First-principles data

1. CoIrSb5As (C2/m): r²SCAN B0 104 GPa
2. Y2ScRu (Pnma): r²SCAN B0 66 GPa
3. Ca2BiI (R-3m): PET-MAD-S 1.6 (machine-learned potential) B0 25 GPa
4. MgCu2Au8 (C2/m): r²SCAN B0 143 GPa
5. wurtzite InAs: LDA B0 61 GPa [observed: InAs (cubic, F-43m): bulk modulus = 58 GPa]
6. CaNi4O6 (Cmcm): r²SCAN+U B0 170 GPa
7. Pd2CuAl (I4/mmm): r²SCAN B0 177 GPa
8. BaMg4In2 (R-3m): r²SCAN B0 35 GPa